trigonal HfMo$_2$O$_8$ (P$\bar{3}$1c), C dopant on an O site, site 12i at 0.05 0.36 0.8 by HSE06 -> charge-state transition level (3+/4+) referenced to the VBM 2.22 eV, charge-state transition level (3+/4+) under the CBM 2.44 eV, charge-state transition level (2-/0) referenced to the VBM 3.85 eV, charge-state transition level (2-/0) under the CBM 0.82 eV